Computed values

Pt3Cu2ZnH2 (P4/mmm, no. 123) / PBEsol / total spin moment per formula unit 0.00 μB
Sc6Mg5Ge (Cmmm) / r²SCAN / total spin moment 0.00 μB per formula unit
B2 NiMn / PBE / net magnetic moment 4.36 μB/formula unit
zircon-type TbAsO4 / PBE (remark: 4f moments left out) / magnetic moment 0.00 μB per formula unit
MgInON (Pca21, no. 29) / HSE06 / magnetic moment per formula unit 0.00 μB
BaCu2S2 (P-3m1, no. 164) / r2SCAN+rVV10 / net moment per formula unit 0.00 μB
Ta4SnAs5 (Cm) / r2SCAN+rVV10 / net magnetic moment 0.00 μB/formula unit
Ta4FeGe (P4/mcc) / r²SCAN / magnetic moment 0.00 μB per formula unit